{"compound": "Ta2WSiC4", "space_group": "P3m1", "method": "OFR2", "cell volume V (8 atoms) [Å³]": 102.8, "volume per atom [Å³]": 12.85}
{"compound": "FeCo6Si3", "space_group": "P21/m", "method": "DFT (r2SCAN)", "unit cell volume [Å³]": 213.8, "number of formula units Z": 2, "volume per atom [Å³]": 10.69}
{"compound": "ZrMnRh2", "space_group": "P4/mmm", "method": "PET-OMat-S (machine-learned potential)", "unit cell volume [Å³]": 63.77, "number of atoms in the cell": 4, "volume per atom [Å³]": 15.94}
{"compound": "Zr5TaSi4", "space_group": "P4/mbm", "method": "DFT (r2SCAN)", "cell volume [Å³]": 363.2, "number of formula units Z": 2}
{"compound": "U2RhC2", "space_group": "I4/mmm", "method": "DFT-PBEsol", "volume of the unit cell (10 atoms) [Å³]": 144.0, "volume per atom [Å³]": 14.40}
{"compound": "PbHgTi2O6", "space_group": "C2/c", "method": "DFT (r2SCAN)", "unit cell volume [Å³]": 622.0, "number of formula units Z": 4}
{"compound": "MnNiGe4", "space_group": "P4/mmm", "method": "PET-OMat-S (machine-learned potential)", "cell volume (Z = 1) [Å³]": 92.01}
{"compound": "Pb3SnSe3I2", "space_group": "R3m", "method": "r2SCAN+rVV10", "unit cell volume (hexagonal axes) [Å³]": 881.0, "number of formula units Z": 3}